First-principles data

Crystal, Symmetry, System, Method, Remark, Result, observed
CrNiTe2, P21/c, -, r2SCAN+rVV10, -, density of electronic states at εF 0.28 per eV per atom, -
C7H6CuMo2N4O7 (102), P-1, "terminated by O (out of OH) over O, O, H (out of OH) and MoC3OH3, from the bulk band edges", HSE, -, surface EA 4.64 eV, -
Y6ZnSi2S14, P3, -, r²SCAN, -, average electron effective mass 0.86 m₀, -
ZnCa3P, Pnma, -, r2SCAN+rVV10, -, hull distance 66 meV/atom; cohesive energy per atom 3.09 eV per atom; ρ_calc 2.61 g/cc, -
Ti3P-type Nb3Si, -, -, r²SCAN, -, "frequency of the highest phonon mode 416 cm⁻¹; average phonon wavenumber 219 cm⁻¹; θD (from mean phonon frequency) 420 K; largest gap in the vibrational density of states (VDOS) 89 cm⁻¹; E_ZPE 40.7 meV/atom; constant-volume specific heat (Cv, 298 K) 0.292 kJ/(kg K)", "Nb3Si (A15, Pm-3n): Debye temperature 310 K"
AlCa4Si3, Pmm2, -, r²SCAN, -, ε2 at 3 eV excluding the intraband (Drude) term 12; ε2 at 5 eV excluding the intraband (Drude) term 6.9, -
Ga2SrSe2S2, Cccm, T/K = 600, r2SCAN+rVV10, -, phonon frequency below which 50% of the heat is carried 41 cm⁻¹; phonon frequency below which 90% of the heat is carried 137 cm⁻¹, -
CuCaSrSi3 (111), Fmmm, terminated by CuSi over SrCa, r²SCAN, -, average surface stress (fxx + fyy)/2 (positive in tension) 0.1 N/m, -
Au14PtPd, Amm2, -, r²SCAN, -, calculated fundamental gap including spin–orbit effects 0.00 eV, -
Pt2NiCu2Al7, Cm, "neutral Al-on-Cu antisite (next to 5 Al and 3 Ni), 36-atom cell, from the pure elements", optPBE-vdW, doubtful: it includes the strain energy of another functional's geometry, defect formation enthalpy ΔHf 0.27 eV, -
Ca4GaAl3, Pmm2, -, r²SCAN, -, Vzz(Ga) 7.34 ×10²¹ V/m²; Ga-site field-gradient asymmetry parameter 0.04; magnitude of the Ga quadrupole coupling constant 30.4 MHz; highest zero-field quadrupole resonance frequency of the Ga nuclei 15.2 MHz, -
film of hexagonal MoTe2(0001) on rhombohedral BaSnF6(11-20), -, -, r2SCAN+rVV10 with HSE06 band edges, -, valence band offset ΔEv (positive if lower in BaSnF6) 5.81 eV; conduction band offset ΔEc (positive if lower in BaSnF6) -0.732 eV, -
IrTi3N, Imma, -, r²SCAN, -, density of states at the Fermi level with spin-orbit coupling 0.35 per eV per atom; E_coh with spin-orbit coupling 6.34 eV per atom, -
FeLi2F4, C2/m, -, r2SCAN+U, the magnetic order is undecided, total magnetic moment per atom 0.57 μB per atom, -
CuBSSe, Cc, -, HSE, -, calculated VBM–CBM gap 2.39 eV, -
CdMn3Br8, R-3m, -, r2SCAN+U+rVV10, -, per-axis rms displacement of Cd atoms from equilibrium at 298 K 0.144 angstrom; per-axis rms displacement of Mn atoms from equilibrium at 298 K 0.139 angstrom; per-axis rms displacement of Br atoms from equilibrium at 298 K 0.133 angstrom, -
CrKTeO6, P312, -, r2SCAN+SOC, -, Cr orbital magnetic moment (spin quantization axis along c) -0.005 μB; μ_orb of Cr (spins ∥ a) -0.022 μB, -
Ga4RhLa, Pmma, -, r²SCAN, -, average imaginary part of the interband relative permittivity (800–2500 nm) 31, -
AlIn2Ir2NiZr3, Amm2, -, r²SCAN, -, Vzz(Ni) 3.22 ×10²¹ V/m²; Ni-site field-gradient asymmetry parameter 0.22; magnitude of the Ni quadrupole coupling constant 12.6 MHz; highest zero-field quadrupole resonance frequency of the Ni nuclei 6.37 MHz; Vzz(In) 7.91 ×10²¹ V/m²; In-site field-gradient asymmetry parameter 0.50, -
C11H15NO2, P21, -, r2SCAN+rVV10, -, Vzz(N) -10.5 ×10²¹ V/m²; N-site field-gradient asymmetry parameter 0.08; magnitude of the N quadrupole coupling constant 5.20 MHz; highest zero-field quadrupole resonance frequency of the N nuclei 4.00 MHz, -
NbBiSe2, R-3m, -, r²SCAN, -, E_f -0.63 eV per atom, -
WLi4O5, P-1, "V_O center, lattice site 2i, frac. coords [0.28, 0.01, 0.25]", r2SCAN with HSE06 band edges, further charges may be stable, number of unpaired electrons (q = +2) 0.00; number of unpaired electrons (q = +1) 1; number of unpaired electrons (q = 0) 0.00, -
IrNi2TlO6, R3, -, r2SCAN+U, -, Vzz(Tl) 25.1 ×10²¹ V/m²; Tl-site field-gradient asymmetry parameter 0.00, -
HfFeSbO6, P42nm, T/K = 300, r2SCAN+U, -, κL 12 W/(m K); lattice thermal conductivity without isotope scattering 12 W/(m K); lattice thermal conductivity κL for 100 nm grains 6.6 W/(m K); thermal diffusivity of the lattice 4.3 mm²/s; volumetric heat capacity at constant volume 2.68 MJ/(m³ K); heat-capacity-weighted phonon–phonon linewidth in per cent of frequency 1.5, -
Pd2Pt4Ag, C2/m, -, r²SCAN, -, density of electronic states at εF 1.39 per eV per atom, -
Ir3Ti4 (112), I4/mmm, -, r²SCAN, -, surface energy 2.12 J m-2, -
Y6PbO12, P-1, -, r²SCAN, -, net spin moment μS from a spin-orbit calculation 1.00 μB per formula unit, -
Pt3Mg2Si, R-3m, -, r²SCAN, -, ρ_calc 11.44 g/cc; ⟨dNN⟩ 2.570 angstrom; a-axis lattice constant 5.431 angstrom; c lattice constant 11.29 angstrom; mean distance between the platinum site and the 12 closest atoms 2.805 angstrom, -
MgB2F8, C2/m, -, r2SCAN+rVV10 shifted to the HSE06 gap, -, refractive index in the long-wavelength limit 1.34; electronic dielectric constant 1.80; refractive index at 589 nm 1.35; zero-frequency electronic birefringence Δn(0) 0.019; birefringence Δn at 589 nm 0.019; Abbe number (νd) 160, -
Al2GaInO6, Cm, -, GGA-PBEsol, -, volume per atom 10.4 Å^3/atom, -
Bi2Lu5LaO6, Cm, -, r²SCAN, -, E_f -2.97 eV per atom, -
AlZn4Cu3Ca2, P-4m2, -, r²SCAN, -, ratio of absorption cross-section to particle volume for a small sphere suspended in water at wavelengths of 400 to 700 nm 27 μm²/μm³; ratio of absorption cross-section to particle volume for a small sphere suspended in water at wavelengths of 700 to 1350 nm 2.7 μm²/μm³, -